compound; space group; system; method; remark; result
GeSi5C6; Pmm2; -; HISS; -; volume 10.4 Å³/atom
Tl3AtBr2; Immm; -; r²SCAN+rVV10 shifted to the HSE06 gap; -; "calculated onset above band gap 0.14 eV; onset of direct absorption at 10 per μm 3.28 eV; direct absorption at 589 nm 0.00 per μm; efficiency of an ideal solar cell 0.5 μm thick by direct absorption 13.6 %"
cubic GaSb(110) on top of cubic InP(110); -; -; HSE06; -; valence offset (film less substrate) 1.07 eV
Tl3PmSm2S6; C2/m; -; r²SCAN+rVV10; -; formation energy -1.70 eV/atom
KAg2CuSe2; C2/m; -; r²SCAN + SOC; -; "valence spin splitting 0.00 meV; valence spin splitting coefficient α 0.00 eV Å; conduction spin splitting 0.00 meV; conduction spin splitting coefficient α 0.00 eV Å"
ordered CrSn0.5Ge0.5O4; C2/m; -; r²SCAN+U; -; site moments (Cr) 1.80 μB
Y2GeO5; P21/c; -; r²SCAN; -; "mean Bader charge (Y) 2.27 e; mean Bader charge (Ge) 2.44 e; mean Bader charge (O) -1.39 e"
a-ZrO2/Sn3V interface; -; -; r²SCAN with HSE06 band edges; "a learned potential made the glass; doubtful"; hole barrier 3.667 eV
MnNiSi; Pnma; -; r²SCAN; -; "thermal pressure at 300 K (a) 4.7 MPa/K; thermal pressure at 300 K (b) 5.6 MPa/K; thermal pressure at 300 K (c) 5.6 MPa/K"
CaMg2Ga2N4; Cm; -; G0W0+BSE; -; refractive index at 589 nm with excitons 2.492
Sc3SnN; Cmmm; -; r²SCAN; -; "mean Bader basin volume (Sc) 12.6 Å³; mean Bader basin volume (Sn) 37.6 Å³; mean Bader basin volume (N) 14.6 Å³"
NiIn6Bi2 (10-10) surface; P-62m; 6.9 Å film; r²SCAN; -; work function 4.26 eV
CaAgTeF; P4/nmm; -; SOGGA11-X; -; calculated band gap 3.82 eV
ordered In0.5Al0.5P0.5As0.5; R3m; -0.5% biaxial strain in the (0001) plane; PBEsol; -; "lowest optical phonon at the zone centre (negative if imaginary) 59.25 cm⁻¹; mean lattice thermal conductivity at 300 K 31.33 W/(m K); lattice thermal conductivity across the c axis at 300 K 33.28 W/(m K); lattice thermal conductivity along the c axis at 300 K 27.41 W/(m K); mean lattice thermal conductivity at 300 K with a single isotope of each element 31.41 W/(m K)"
CsXeF7; P213; -; r²SCAN; -; "energy above hull 0.0 meV/atom; cohesive energy 2.07 eV/atom; density 4.26 g/cm³; formation energy with spin-orbit coupling -1.304 eV/atom"
ordered Sr0.25Ca0.75S; P4/mmm; -; r²SCAN; -; "energy above hull 21 meV/atom; cohesive energy 4.92 eV/atom; density 2.87 g/cm³"
CoAl2; I4/mmm; -; r²SCAN; -; "unscreened plasma energy of free electrons 4.24 eV; least unscreened plasma energy over polarisations 3.36 eV; lowest plasmon 18.61 eV; sunlight absorbed by an opaque piece 49 %; daylight through a 10 nm film 18 %; width of hyperbolic range 0.00 eV"
AlNbO4; P2/c; -; mBJ; -; calculated smallest direct gap 4.142 eV
NpVI6; P-31m; -; r²SCAN+U+rVV10; -; "density 5.42 g/cm³; formation energy with spin-orbit coupling -0.958 eV/atom"
AgBiGe2S6; C2/c; -; r²SCAN; -; "field gradient Vzz (Ag) -15.8 ×10²¹ V/m²; field gradient's asymmetry (Ag) 0.32; field gradient Vzz (Bi) -2.54 ×10²¹ V/m²; field gradient's asymmetry (Bi) 0.38; quadrupole coupling size (Bi) 25.9 MHz; highest NQR line (Bi) 4.27 MHz"
BaMn2P2; I4/mmm; -; HSE06; -; calculated band gap 1.03 eV
W2MoTe6; P3m1; -; r²SCAN+rVV10; -; "calculated least direct gap slope with log volume -1.05 eV; hydrostatic bulk modulus 29.6 GPa"
Rb2PdBrCl2I; Amm2; -; r²SCAN; -; electron effective mass 0.75 m_e
CrV(PO4)2F2; P-1; -; r²SCAN+U; -; "effective density of valence states at 300 K 7.9e+19 per cm³; distance to the next valence band of its spin 0.29 eV; distance to the valence top of the other spin 1.03 eV"